{"compound": "NbCo₂B₂", "space_group": "I4/mmm", "method": "PET-OMat-S (machine-learned potential)", "cell volume V (10 atoms) [Å³]": 97.13}
{"compound": "In₂Ga₆P₆SbAs", "space_group": "P1", "method": "GFN1-xTB (tight binding)", "cell volume V (16 atoms) [Å³]": 381.5, "volume per atom [Å³]": 23.84}
{"compound": "Cu₂WO₅", "space_group": "C2/m", "method": "GGA-PBEsol", "remark": "doubtful", "cell volume V (Z = 4) [Å³]": 429.6}
{"compound": "TiGe", "space_group": "P63/mmc", "method": "LDA", "cell volume V (4 atoms) [Å³]": 81.02, "volume per atom [Å³]": 20.26}
{"compound": "In2NSb", "space_group": "P3m1", "method": "LDA", "cell volume V (Z = 1) [Å³]": 93.45}
{"compound": "Rb₄Na₂PAs", "space_group": "P6̄m2", "method": "r²SCAN", "cell volume V (8 atoms) [Å³]": 279.2}
{"compound": "PaTiSe4", "space_group": "P2/m", "method": "r2SCAN+rVV10", "cell volume V (Z = 1) [Å³]": 159.2, "volume per atom [Å³]": 26.54}
{"compound": "Hf₄CNS₂", "space_group": "P312", "method": "GGA-PBE", "cell volume V (Z = 3) [Å³]": 351.7}